First-principles data

crystal & space group & functional & result \\
\hline
Bi4SSeTe4 & R3m & rev-vdW-DF2 & cell volume V (hexagonal axes) 962.4 Å³; number of formula units Z 3 \\
TcMo$_{2}$ & No. 164 & r2SCAN+rVV10 & unit cell volume (3 atoms) 45.30 Å³ \\